DFT results

Formula; Symmetry; Theory; Average atomic basin volume of manganese from Bader analysis [Å3]; Average atomic basin volume of scandium from Bader analysis [Å3]; Average atomic basin volume of chromium from Bader analysis [Å3]; Average atomic basin volume of selenium from Bader analysis [Å3]
Cr2MnScSe6; R3, No. 146; DFT (r2SCAN); 11.2; 10.6; 11.1; 28.3